Computed values

At the DFT (PBEsol) level, Sc2Ti2GaGe (P4/nmm, No. 129) (superlattice with 2/2 periodicity) shows a reflectance at 589 nm of 52.51 %, a refractive index at 589 nm of 3.149, a k (589 nm) of 3.051, a refractive index at 193 nm of 1.883 and a k (193 nm) of 2.411.
According to mBJ, Ca2GeSe4 (Cmmm, No. 65) has a reflectance at 589 nm of 20.61 %, a refractive index at 589 nm of 2.577, a k (589 nm) of 0.434, a refractive index at 193 nm of 2.115 and a k (193 nm) of 2.252.
According to DFT (PBEsol), Pb3Se4 (Pbam, No. 55) (remark: doubtful: it relaxed to a cell whose proportions differ from the given one's by over 8%) has a reflectance at 589 nm of 41.84 %, a refractive index at 589 nm of 4.222, a k (589 nm) of 1.331, a refractive index at 193 nm of 0.913 and a k (193 nm) of 1.817.
At the r2SCAN+D3(BJ) level, Nb2MoWSe8 (Pm, No. 6) (+2% (001) biaxial strain) (remark: doubtful: the cells may differ in a second way, such as a distortion that only some of them made, so their differences needn't come from the stated change) shows a reflectance at 589 nm of 35.74 %, a refractive index at 589 nm of 3.840, a k (589 nm) of 0.690, a refractive index at 193 nm of 1.738 and a k (193 nm) of 2.258.
At the rev-vdW-DF2 level, ZrSeTe (P63mc) shows a reflectance at 589 nm of 28.97 %, a refractive index at 589 nm of 2.271, a k (589 nm) of 1.446, a refractive index at 193 nm of 1.757 and a k (193 nm) of 1.703.
At the LAK level, Fe4Co2SiGe (P-4m2, No. 115) (superlattice with 1/1 periodicity) shows a reflectance at 589 nm of 58.61 %, a refractive index at 589 nm of 3.513, a k (589 nm) of 3.686, a refractive index at 193 nm of 2.042 and a k (193 nm) of 1.657.
According to DFT (r2SCAN), AgCuSeO4 (I-4, No. 82) (with the lattice vectors of AgCuSO4) has a reflectance at 589 nm of 15.72 %, a refractive index at 589 nm of 1.901, a k (589 nm) of 0.778, a refractive index at 193 nm of 1.751 and a k (193 nm) of 0.885.
At the DFT (PBEsol) level, Sn4PbMgSe6 (C2/m, No. 12) shows a reflectance at 589 nm of 59.30 %, a refractive index at 589 nm of 4.946, a k (589 nm) of 3.641, a refractive index at 193 nm of 1.367 and a k (193 nm) of 1.765.
According to DFT (r2SCAN), TiIrSi (Pnma, No. 62) (pressure: 15 GPa) has a reflectance at 589 nm of 52.00 %, a refractive index at 589 nm of 3.644, a k (589 nm) of 2.967, a refractive index at 193 nm of 2.013 and a k (193 nm) of 2.183.